Formula  Symmetry  Theory  Remark  Total spin moment [μB/formula unit]
intermetallic FeRhPd<sub>2</sub>  P4/mmm  HSE06  another spin order may be lower  5.30
potassium yttrium chromium oxide (KYCrO<sub>3</sub>)  Imm2  BLYP  not the ground state  3.08